DFT results

ye'elimite (calcium sulfoaluminate) (space group I-43m) by DFT-r2SCAN -> powder SHG coefficient 0.31 pm/V, largest second-harmonic generation d coefficient for all-parallel polarisations 0.42 pm/V, refractive index 1.599, Miller's rule coefficient Δ 0.082 pm/V [experiment: Ca4Al6O12(SO4) (cubic, distorted sodalite type, I4132): refractive index 1.569 (at 589 nm)]
LaScMoO6 (space group P312) by DFT-r2SCAN -> powder SHG coefficient 1.93 pm/V, largest second-harmonic generation d coefficient for all-parallel polarisations 2.79 pm/V, Miller's rule coefficient Δ 0.036 pm/V
Sr2ZnSnS5 (space group Cmc21) by DFT-r2SCAN -> powder SHG coefficient 9.69 pm/V, largest second-harmonic generation d coefficient for all-parallel polarisations 15.5 pm/V, Miller's rule coefficient Δ 0.083 pm/V
InAl4Sb5 (space group Imm2) by DFT-r2SCAN -> powder SHG coefficient 73.7 pm/V, largest second-harmonic generation d coefficient for all-parallel polarisations 104 pm/V, Miller's rule coefficient Δ 0.078 pm/V
Zn2InTaN4 (space group Pmn21) by DFT-r2SCAN -> powder SHG coefficient 8.93 pm/V, largest second-harmonic generation d coefficient for all-parallel polarisations 14.1 pm/V, Miller's rule coefficient Δ 0.065 pm/V
SrCaZnAsP (space group Cmc21) by DFT-r2SCAN -> powder SHG coefficient 6.64 pm/V, largest second-harmonic generation d coefficient for all-parallel polarisations 12.4 pm/V, Miller's rule coefficient Δ 0.015 pm/V
sodalite-type Sr4Al6O12Se by DFT-r2SCAN -> powder SHG coefficient 0.76 pm/V, largest second-harmonic generation d coefficient for all-parallel polarisations 1.04 pm/V, refractive index 1.66, Miller's rule coefficient Δ 0.141 pm/V
GeRuSe (space group Pmn21) by DFT-r2SCAN -> powder SHG coefficient 170 pm/V, largest second-harmonic generation d coefficient for all-parallel polarisations 356 pm/V, Miller's rule coefficient Δ 0.028 pm/V
TlIO3 (space group R3m) by DFT-r2SCAN -> powder SHG coefficient 6.03 pm/V, largest second-harmonic generation d coefficient for all-parallel polarisations 7.88 pm/V, Miller's rule coefficient Δ 0.172 pm/V
melilite-type Na2LiBe2F7 by DFT-r2SCAN -> powder SHG coefficient 0.02 pm/V, largest second-harmonic generation d coefficient for all-parallel polarisations 0.02 pm/V, Miller's rule coefficient Δ 0.033 pm/V
CuInSiSe4 (space group I-4) by DFT-r2SCAN -> powder SHG coefficient 47.2 pm/V, largest second-harmonic generation d coefficient for all-parallel polarisations 64.5 pm/V, Miller's rule coefficient Δ 0.167 pm/V
ordered Hf0.25Zr0.75O2 (space group I-42m) by DFT-r2SCAN -> powder SHG coefficient 0.45 pm/V, largest second-harmonic generation d coefficient for all-parallel polarisations 0.61 pm/V, Miller's rule coefficient Δ 0.007 pm/V